DFT results

At the DFT (r2SCAN) level, molybdenum monoboride (MoB) (space group Pnma) shows a total spin moment per formula unit of 0.00 μB.
According to r2SCAN+rVV10, Ni2K2Cs4O7 (space group P-1) has a total spin moment per formula unit of 0.00 μB.